Simulation summary

| Compound | Symmetry | Method | Remark | Result |
|---|---|---|---|---|
| HfTi2O6 | Pbcn | r²SCAN+rVV10 | - | unit cell volume 373.3 Å³; number of formula units Z 4 |
| PbO2 (lead dioxide) | C2/m | SevenNet-0 (machine-learned potential) | - | unit cell volume 281.0 Å³; number of atoms in the cell 18 |
| anatase titanium dioxide | - | LDA | - | unit cell volume (Z = 4) 132.3 Å³ |
| K3InCl6 | R-3 | r²SCAN | - | unit cell volume (hexagonal axes) 926.6 Å³; number of formula units Z 3 |
| MnNi2Co | I4/mmm | MEAM (force field) | - | unit cell volume (Z = 2) 90.15 Å³; volume per atom 11.27 Å³ |
| Ir2NiCuAl4 | Cmmm | SevenNet-0 (machine-learned potential) | doubtful: it relaxed to a cell whose proportions differ from the given one's by over 8% | unit cell volume 213.5 Å³; number of formula units Z 2; volume per atom 13.35 Å³ |
| TiNb11 | P2/m | PET-OMat-S (machine-learned potential) | - | unit cell volume 218.4 Å³; number of formula units Z 1 |
| NaLiZnSnSe4 | Pc | HSE06 | - | unit cell volume (16 atoms) 436.1 Å³ |